First-principles data

Calculations on CsPdSe₂Tl in Imm2, No. 44 with MACE-MPA-0 (machine-learned potential) (remark: without LO-TO splitting) yield a highest-frequency Γ mode without LO–TO splitting of 210 1/cm.
Calculations on AlGa₅N₆ in P31m, No. 157 with DFT-PBEsol (remark: without LO-TO splitting) yield a highest-frequency Γ mode without LO–TO splitting of 688 1/cm.